Computed values

Compound	Space group	Method	Result
rhombohedral Sc₄Zr₃TaN₈	R-3m	r2SCAN meta-GGA	scandium 3d occupation number per atom 1.5; occupied Sc 3d band centre relative to EF -4.11 eV; zirconium 4d occupation number per atom 2.4; occupied Zr 4d band centre relative to EF -4.46 eV; tantalum 5d occupation number per atom 3.1; occupied Ta 5d band centre relative to EF -4.47 eV
monoclinic Ag₂In₆Sn	C2/m	r2SCAN meta-GGA	tin 5s occupation number per atom 1.4; occupied Sn 5s band centre relative to EF -7.15 eV; tin 5p occupation number per atom 2.6; occupied Sn 5p band centre relative to EF -3.11 eV
cubic ScHfCuGa	F-43m	r2SCAN meta-GGA	gallium 4s occupation number per atom 1.2; occupied Ga 4s band centre relative to EF -6.93 eV; gallium 4p occupation number per atom 2.7; occupied Ga 4p band centre relative to EF -2.60 eV
LaPdPt3B	P6/mmm	r2SCAN meta-GGA	platinum 5d occupation number per atom 8.9; occupied Pt 5d band centre relative to EF -3.96 eV; boron 2p occupation number per atom 2.5; occupied B 2p band centre relative to EF -5.38 eV
monoclinic C₁₂H₈N₄S	C2/c	r²SCAN+rVV10	carbon 2p occupation number per atom 2.8; carbon 2p band centre (filled states only, valence band top at zero) -4.94 eV; hydrogen 1s occupation number per atom 0.7; hydrogen 1s band centre (filled states only, valence band top at zero) -5.75 eV; nitrogen 2p occupation number per atom 3.5; nitrogen 2p band centre (filled states only, valence band top at zero) -3.43 eV
Ag4Ga	I4/m	r2SCAN meta-GGA	silver 4d occupation number per atom 9.8; occupied Ag 4d band centre relative to EF -4.99 eV; gallium 4s occupation number per atom 1.5; occupied Ga 4s band centre relative to EF -6.29 eV; gallium 4p occupation number per atom 2.6; occupied Ga 4p band centre relative to EF -3.28 eV
LaPd4Ga2Al	R-3m	r2SCAN meta-GGA	gallium 4s occupation number per atom 1.1; occupied Ga 4s band centre relative to EF -6.95 eV; gallium 4p occupation number per atom 2.2; occupied Ga 4p band centre relative to EF -3.22 eV; aluminum 3p occupation number per atom 2.0; occupied Al 3p band centre relative to EF -4.58 eV
K2Cu2Te5	Cmcm	r²SCAN+rVV10	potassium 3p occupation number per atom 6.0; occupied K 3p band centre relative to EF -14.33 eV; copper 3d occupation number per atom 9.8; occupied Cu 3d band centre relative to EF -2.45 eV; tellurium 5s occupation number per atom 1.8; occupied Te 5s band centre relative to EF -11.28 eV